First-principles data

r²SCAN+U predicts that CoSrF6 (space group R-3) has a magnetic moment per atom of 0.12 μB per atom.
r²SCAN+rVV10 gives PuPa3K4Te8 (space group R-3m) a magnetic moment per atom of 0.69 μB per atom.